Computed values

Task: estimate the OFR2 result for RuNi$_3$ (#221).
Answer: volume of the conventional unit cell (4 atoms) 44.68 Å³ and volume per atom 11.17 Å³

Q: What does r²SCAN+rVV10 give for Y$_4$N$_2$Te$_2$S (#12)?
A: The volume of the conventional unit cell is 431.1 Å³ and the number of atoms in the cell is 18.

Q: What does SG4 give for In3GaP2Sb2 (Cm)?
A: The volume of the conventional unit cell is 449.2 Å³, the number of formula units Z is 2 and the volume per atom is 28.07 Å³.

Q: What does r²SCAN+D3(BJ) give for Au2AgZn (R-3m)?
A: The volume of the conventional unit cell (hexagonal axes) is 196.2 Å³, the number of atoms in the cell is 12 and the volume per atom is 16.35 Å³.

Q: What does DFT (r2SCAN) give for Ti4Co2AgIn4 (P2/m)?
A: The volume of the conventional unit cell (11 atoms) is 193.2 Å³.

Task: estimate the DFT (r2SCAN) result for GdPtSn (#189).
Answer: volume of the conventional unit cell (Z = 3) 198.2 Å³

Task: estimate the DFT (r2SCAN) result for Sr4Ni3O9 (C2).
Answer: volume of the conventional unit cell (32 atoms) 404.5 Å³ and volume per atom 12.64 Å³

Task: estimate the hybrid DFT (HSE06) result for Pb$_2$MgSbBi (#36).
Answer: volume of the conventional unit cell 639.4 Å³ and number of atoms in the cell 20

Q: What does WC give for ordered CdSe$_{0.5}$Te$_{0.5}$ (#122)?
A: The volume of the conventional unit cell is 493.2 Å³, the number of atoms in the cell is 16 and the volume per atom is 30.83 Å³.

Task: estimate the DFT (r2SCAN) result for Mn$_8$Ni$_6$Ge$_3$ (#221).
Answer: volume of the conventional unit cell (Z = 1) 238.3 Å³

Q: What does DFT (r2SCAN) give for NaHf$_2$N$_3$ (#63)?
A: The volume of the conventional unit cell (24 atoms) is 347.3 Å³.

Task: estimate the DFT (r2SCAN) result for PdNi$_2$AuIn$_6$ (#6).
Answer: volume of the conventional unit cell 194.2 Å³ and number of formula units Z 1

Task: estimate the optB88-vdW result for ordered Ge$_{3.5}$Si$_{2.5}$C (#160).
Answer: volume of the conventional unit cell (hexagonal axes, 42 atoms) 814.7 Å³

Q: What does DFT (PBEsol) give for BaCdF$_4$ (#36)?
A: The volume of the conventional unit cell (24 atoms) is 407.6 Å³.

Q: What does DFT (r2SCAN) give for Zr4Ta4Rh (I4/mmm)?
A: The volume of the conventional unit cell (Z = 2) is 346.3 Å³.

Q: What does SOGGA give for Ta$_2$Ga (#139)?
A: The volume of the conventional unit cell is 99.72 Å³ and the number of atoms in the cell is 6.

Q: What does rev-vdW-DF2 give for LiBaN (#166)?
A: The volume of the conventional unit cell (hexagonal axes) is 372.4 Å³ and the number of atoms in the cell is 18.

Q: What does PET-OMAD-S+D3(BJ) (machine-learned potential) give for Se$_2$S$_7$ (#1)?
A: The volume of the conventional unit cell is 186.9 Å³ and the number of formula units Z is 1.

Q: What does PET-OMat-S (machine-learned potential) give for zinc-blende ZnS (#216)?
A: The volume of the conventional unit cell is 161.7 Å³, the number of formula units Z is 4 and the volume per atom is 20.21 Å³.

Task: estimate the DFT-LDA result for Fe2Ni3Ag (P4/mmm).
Answer: volume of the conventional unit cell (Z = 1) 67.72 Å³

Q: What does PET-MAD-S 1.6 (machine-learned potential) give for Pb$_2$HgSnS$_4$ (#25)?
A: The volume of the conventional unit cell (8 atoms) is 198.7 Å³.

Task: estimate the DFT (PBEsol) result for yttrium niobate (YNbO$_4$) (#13).
Answer: volume of the conventional unit cell (Z = 2) 144.3 Å³

Task: estimate the PET-MAD-S 1.6 (machine-learned potential) result for TiW$_3$ (#123).
Answer: volume of the conventional unit cell (Z = 1) 63.84 Å³

Task: estimate the DFT (PBEsol) result for Ti$_2$VAu (#131).
Answer: volume of the conventional unit cell (Z = 2) 121.9 Å³ and volume per atom 15.24 Å³

Task: estimate the DFT (PBE) result for Bi$_4$AsO$_4$Br (#12).
Answer: volume of the conventional unit cell (Z = 2) 402.6 Å³ and volume per atom 20.13 Å³

Task: estimate the DFT (r2SCAN) result for Li$_3$Be$_2$Si$_2$ (#166).
Answer: volume of the conventional unit cell (hexagonal axes, Z = 3) 282.0 Å³ and volume per atom 13.43 Å³

Task: estimate the PET-OMat-S (machine-learned potential) result for CdHgSSe (#25).
Answer: volume of the conventional unit cell (4 atoms) 113.7 Å³

Task: estimate the DFT (PBEsol) result for Nb$_6$WFe (#38).
Answer: volume of the conventional unit cell (Z = 2) 260.6 Å³

Q: What does DFT (PBEsol) give for RuCo4Al2Si3 (Amm2)?
A: The volume of the conventional unit cell is 222.6 Å³ and the number of atoms in the cell is 20.

Task: estimate the DFT (PBE) result for Y2OS2 (P21/c).
Answer: volume of the conventional unit cell (20 atoms) 389.2 Å³

Task: estimate the DFT (r2SCAN) result for La2O2Te (I4/mmm).
Answer: volume of the conventional unit cell (10 atoms) 224.6 Å³

Task: estimate the r²SCAN+rVV10 result for ScGa$_2$Cl$_5$ (#15).
Answer: volume of the conventional unit cell 792.6 Å³ and number of atoms in the cell 32